First-principles data

Q: What does HSE06 + SOC give for half-Heusler ScPdBi?
A: The undoped Seebeck coefficient (300 K) is 99 μV/K, the undoped Seebeck coefficient (600 K) is 25 μV/K and the undoped Seebeck coefficient (900 K) is 4 μV/K.

Q: What does r2SCAN + SOC give for Li4Pt3Si (space group R32, no. 155) (remark: The undoped crystal's own electrons and holes change the coefficient by 10 μV/K or more up to 10²¹ per cm³ at 300 K, up to 10²¹ at 600 K and up to 10²¹ at 900 K, and the second set's often at heavier doping and lower temperature too. Those values hang on the overlap, and on giving electrons and holes the same relaxation time. HSE06 gives these bands no gap)?
A: The undoped Seebeck coefficient (300 K) is 0 μV/K, the undoped Seebeck coefficient (600 K) is 2 μV/K and the undoped Seebeck coefficient (900 K) is 2 μV/K.